Computed values

[DFT-r2SCAN] Ti2MoAlN2 (space group #44): V/N = 12 A^3/atom
[r²SCAN+rVV10] ZnSbO2F (space group #11): V/N = 13 A^3/atom
[r²SCAN+rVV10] LiTlAgCl3 (space group P21/m): V/N = 23 A^3/atom
[r²SCAN+U] Lu3Cu6ScIn2O12 (space group #12): V/N = 14 A^3/atom